DFT results

Within PET-OMAD-S (machine-learned potential), In4PAs3 in P-4m2 is found to have a bulk modulus of 56 GPa.
Within HSE, ZnRb2H4 in Pnma is found to have a theoretical least direct gap of 5.23 eV and a theoretical band gap with spin-orbit coupling of 5.19 eV.
Si on B's site in Al7BN8 in Cm (in the growth that favours it most) was studied in r2SCAN with HSE06 band edges, where its formation energy with Fermi level at valence band top (charge +1) equals -5.03 eV.
Ru2CoCr in P4/mmm was studied in r²SCAN, where its quadrupole coupling size (Co) equals 24.5 MHz, its highest NQR line (Co) equals 5.25 MHz, its field gradient Vzz (Ru) equals 3.04 ×10²¹ V/m², its field gradient's asymmetry (Ru) equals 0.41, its quadrupole coupling size (Ru) equals 33.8 MHz and its highest NQR line (Ru) equals 9.83 MHz.
MgLi2GeSe4 in I-42m was studied in the study of doping limits (r2SCAN, against HSE06's band edges), where its p-type doping limit above the valence-band top equals 0.91 eV, its n-type doping limit below the conduction-band bottom equals 0.97 eV and its lower doping limit equals 0.91 eV.
Within r²SCAN, the Y2AgKF8(001) surface in P2_1/m is found to have a surface energy of 0.47 J/m².
Within HSE, tetragonal phosphorus pentachloride is found to have a theoretical band gap of 3.17 eV.
C20H28S4 in P-1 was studied in r2SCAN+rVV10, where its energy of formation equals -0.06 eV per atom.
Lu15ScO24 in C2 (at 300 K) was studied in r²SCAN, where its cubic forces at classical thermal displacements percent of harmonic equals 14, its four phonon percent of heat carrying phonons scattering equals 2 and its tunnelling percent of conductivity equals 5.
the MgBa2B2S6(20-1) surface in C2/m (top layer S, then B, from the bulk band edges) was studied in HSE, where its surface ionization energy equals 5.98 eV.
Within r²SCAN, the (001) surface of TaSn2 in Fddd (ending in half a plane of Sn over Sn) is found to have a surface energy of 1.13 J/m².
amorphous GeSiTeSe (atomic ratio Ge:Si:Te:Se = 18:30:36:16) was studied in r2SCAN+rVV10 (remark: a learned potential made the glass), where its density equals 4.31 g/cm³.
Within r2SCAN+rVV10 shifted to the HSE06 gap, C14H16MnN2O6 in P2_1/c is found to have a refractive index at long wavelengths of 1.72, an electronic permittivity of 2.98, a refractive index at 589 nm of 1.76, a birefringence at long wavelengths of 0.270, a birefringence at 589 nm of 0.294 and a Abbe number of 29.
Within r²SCAN, NaB15 in I212121 is found to have a bulk over shear modulus of 1.01, a longitudinal sound speed of 13.6 km/s, a transverse sound speed of 8.90 km/s, a mean sound speed of 9.76 km/s, a Debye temperature of 1478 K and a minimum lattice thermal conductivity of 4.5 W/(m K).
Within r²SCAN, In2Co3O8 in C2/m is found to have a nearest neighbours (Co–O) of 1.85 Å and a nearest neighbours (In–O) of 2.10 Å.
Within r2SCAN+rVV10, C4H16Ga2MnN4S4 in C2/c is found to have an electron mass (at 3° from c) of 6.5 m_e, an electron mass (along b) of 7.5 m_e and an electron mass (at 3° from the normal to the bc plane) of 8.9 m_e.
the Fe8Mn(101) surface in I4/mmm was studied in r²SCAN, where its work function equals 4.08 eV.
SnHf2In4O12 in P1 was studied in r²SCAN, where its mean distance from Hf to its 6 nearest neighbours equals 2.102 Å.
V2ScYO8 in I-4m2 was studied in r²SCAN, where its bulk over shear modulus equals 2.75, its longitudinal sound speed equals 7.41 km/s, its transverse sound speed equals 3.67 km/s, its mean sound speed equals 4.12 km/s, its Debye temperature equals 528 K and its minimum lattice thermal conductivity equals 1.5 W/(m K).
YbCuGe in P63/mmc was studied in r²SCAN, where its plasma frequency equals 2.98 eV, its rms Fermi velocity equals 1.84 ×10⁵ m/s, its resistivity times mean free path equals 14.2 ×10⁻¹⁶ Ω m², its lowest plasma frequency equals 2.04 eV, its highest plasma frequency equals 3.35 eV and its resistivity times mean free path along best axis equals 13.1 ×10⁻¹⁶ Ω m².
TlCuHfS3 in Cmcm was studied in HSE, where its electronic permittivity equals 7.86, its refractive index equals 2.80, its birefringence equals 0.291, its reflectance below the gap equals 0.225 and its electronic polarisability equals 21.4 Å³ per formula unit.
Within r²SCAN, EuRbPO4 in Pnma is found to have a log moment slope with log volume of 0.01 and a hydrostatic bulk modulus of 62.0 GPa.
Within GGA-PBEsol, BaSrScFeO6 in F-43m (on the lattice of BaSrLaFeO6) is found to have a mean distance to the nearest neighbour of 2.165 Å and a mean distance from the Sc site to its 6 nearest neighbours of 2.197 Å.
Within r²SCAN, Zn4CoZr in Pmma is found to have a shear modulus of 48.3 GPa, a Young's modulus of 127 GPa, a Poisson ratio of 0.32, a density of 7.66 g/cm³, a hydrostatic bulk modulus of 116 GPa and a universal anisotropy index of 1.9.
Within r2SCAN with HSE06 band edges, a V_O center in lithium hafnate in C2/c (Wyckoff position 8f (0.23, 0.42, 0.51), at the chemical potential limit most favorable to the defect) is found to have a formation energy with Fermi level at valence band top (charge +2) of -6.94 eV, a formation energy with Fermi level at valence band top (charge +1) of -3.25 eV, a formation energy with Fermi level at valence band top (charge 0) of 1.32 eV, a formation energy with Fermi level at valence band top (charge -1) of 7.20 eV and a formation energy with Fermi level at valence band top (charge -2) of 13.12 eV.
SnNaN in P6_3mc (T = 300 K) was studied in r2SCAN+rVV10, where its median free path (heat carriers) equals 44 nm, its median speed (heat carriers) equals 2.7 km/s and its median lifetime (heat carriers) equals 14 ps.
Sr4ZrSn5O16 in Cm was studied in r2SCANh, where its theoretical least direct gap equals 3.70 eV, its theoretical band gap with spin-orbit coupling equals 3.60 eV, its density equals 5.33 g/cm³ and its energy above competing phases equals 155 meV/atom.
I41/amd Sn(110) on R3m MoS2(0001) was studied in r2SCAN+rVV10 (remark: this method failed a lab check: work of separation), where its work of separation equals 0.38 J/m².
Within r²SCAN, Sr-åkermanite (strontium magnesium disilicate) is found to have a mean on site force constant (Sr) of 112 N/m, a mean on site force constant (Mg) of 233 N/m, a mean on site force constant (Si) of 757 N/m and a mean on site force constant (O) of 295 N/m.
Within r2SCAN+rVV10, CeK2Sb2S6 in C2/m is found to have an electrons per atom (filled shells, K 3p) of 6.0, a band centre from the valence band top (filled shells, K 3p) of -13.65 eV, an electrons per atom (filled shells, Ce 5d) of 2.1, an electrons per atom (filled shells, Ce 4f) of 1.0, a band centre from the valence band top (filled shells, Ce 4f) of -1.24 eV and an electrons per atom (filled shells, Sb 5s) of 1.9.
Within r²SCAN, gadolinium pyrosilicate in C2/m (-0.75% isotropic strain within the (100) plane) is found to have a lowest optical phonon at the zone centre (negative if imaginary) of 73.87 cm⁻¹.
TlRuHF6 in P1 was studied in HSE, where its theoretical band gap equals 2.66 eV.